First-principles data

## BaTcO₃ (barium technetium oxide) (P6₃/mmc)
HSE06 hybrid DFT results
formation enthalpy: -2.25 eV atom⁻¹

## Nb₂W₄Mo₃ intermetallic (P3̄m1)
MS-B86bl results
remark: doubtful: it includes the strain energy of another functional's geometry
formation enthalpy: -0.05 eV atom⁻¹